Computed values

the study of adsorption in BEEF-vdW (on RPBE's structures) run on Ag8BeAl7O16 (R-3m), (01-12) surface, slab: large finished: spread of the adsorption energy of O over BEEF-vdW's ensemble = 0.40 eV, spread of the adsorption energy of OOH over BEEF-vdW's ensemble = 0.30 eV, spread of the adsorption energy of O less that of OOH over BEEF-vdW's ensemble = 0.35 eV